First-principles data

Q: What does r²SCAN+U give for Cl8Rb2TlU (P2/m)?
A: The electron density-of-states effective mass is 13 m_e, the 300 K effective density of conduction-band states NC is 1.1e+21 per cm³, the separation between the lowest conduction band and the next one of the same spin is 0.00 eV, the separation between the spin-up and spin-down conduction band minima is 0.46 eV, the effective hole mass is 2.1 m_e and the density-of-states mass md* for holes is 4.2 m_e.